First-principles data

[r2SCAN+rVV10] monoclinic Hg2ReO5(OH) (space group Cm, monoclinic): mean electron mass = 0.67 m_e
[r²SCAN] trigonal magnesium carbonate (space group P321, trigonal): hole mass (in the ab plane) = 2.3 m_e
[PBE0+SOC] tetragonal Cs2CaH2F2 (space group I4/mmm, tetragonal): lowest optical phonon at the zone centre (negative if imaginary) = 50.08 cm⁻¹
[r²SCAN] orthorhombic TiNb6V (space group Cmmm, orthorhombic): unscreened plasma energy of free electrons = 5.70 eV, least unscreened plasma energy over polarisations = 5.27 eV, lowest plasmon = 10.49 eV, plasmonic quality −ε1/ε2 at 633 nm = 0.24, sunlight absorbed by an opaque piece = 32 %, daylight through a 10 nm film = 22 %
[r2SCAN+rVV10 with HSE06 band edges] rhombohedral HgIn(11-20)/cubic CdS(100) Schottky contact (remark: this method failed a lab check: a barrier's change between two metals on one substrate): electron barrier = 0.23 eV, hole barrier = 1.88 eV
[r²SCAN] cubic Y4RuCd (space group F-43m, cubic): plasma frequency = 0.98 eV, rms Fermi velocity = 1.12 ×10⁵ m/s, resistivity times mean free path = 63.3 ×10⁻¹⁶ Ω m²
[r²SCAN] orthorhombic BiZnInS4 (space group Imma, orthorhombic): elastic constant (C11) = 107 GPa, elastic constant (C12) = 43.2 GPa, elastic constant (C13) = 53.7 GPa, elastic constant (C22) = 117 GPa, elastic constant (C23) = 59.3 GPa, elastic constant (C33) = 97.9 GPa
[r²SCAN] trigonal IrZn4C3 (space group P-3, trigonal): net moment = 0.0 μB/atom